DFT results

r²SCAN gives intermetallic V2RhPd2Pt (Pmc21, orthorhombic) an average V Bader charge of 1.22 e, an average Rh Bader charge of -0.46 e, an average Pd Bader charge of -0.52 e and an average Pt Bader charge of -0.94 e. r²SCAN gives hafnium platinum nitride (Hf4PtN2) (Cmcm, orthorhombic) an average Hf Bader charge of 1.64 e, an average Pt Bader charge of -2.53 e and an average N Bader charge of -2.01 e. r2SCAN+rVV10 gives C5H6N2O4 (P-1, triclinic) an average C Bader charge of 0.89 e, an average H Bader charge of 0.38 e, an average O Bader charge of -1.25 e and an average N Bader charge of -0.85 e. r2SCAN+rVV10 gives Rb2BeAsH (P21/m, monoclinic) an average Rb Bader charge of 0.74 e, an average Be Bader charge of 1.54 e, an average As Bader charge of -2.17 e and an average H Bader charge of -0.86 e. r2SCAN+rVV10 gives indium aluminum sulfide (InAlS3) (Cmc21, orthorhombic) an average In Bader charge of 1.34 e, an average Al Bader charge of 2.33 e and an average S Bader charge of -1.22 e. r2SCAN+rVV10 gives tantalum rhodium sulfide (TaRhS4) (Pmn21, orthorhombic) an average Rh Bader charge of 0.49 e, an average Ta Bader charge of 2.12 e and an average S Bader charge of -0.65 e. r²SCAN gives intermetallic HfNi3 (R-3m, rhombohedral) an average Hf Bader charge of 1.63 e and an average Ni Bader charge of -0.54 e. r²SCAN predicts that Rh3Bi2S2 (C2/m) has an average Rh Bader charge of -0.11 e, an average Bi Bader charge of 0.71 e and an average S Bader charge of -0.54 e. r²SCAN predicts that ordered CoAs0.5P0.5 (Pmn21, orthorhombic) has an average Co Bader charge of 0.22 e, an average As Bader charge of -0.14 e and an average P Bader charge of -0.30 e. r2SCAN+U gives lithium silver uranium chloride (LiAgUCl6) (P-31c, trigonal) an average Li Bader charge of 0.92 e, an average Ag Bader charge of 0.68 e, an average U Bader charge of 2.43 e and an average Cl Bader charge of -0.67 e. r²SCAN predicts that CsAs3O8 (C2/c, monoclinic) has an average Cs Bader charge of 0.93 e, an average As Bader charge of 2.87 e and an average O Bader charge of -1.19 e. r2SCAN+rVV10 gives C12H13CdI2N5 (P-1, triclinic) an average Cd Bader charge of 0.99 e, an average C Bader charge of 0.28 e, an average N Bader charge of -0.85 e, an average H Bader charge of 0.08 e and an average I Bader charge of -0.55 e.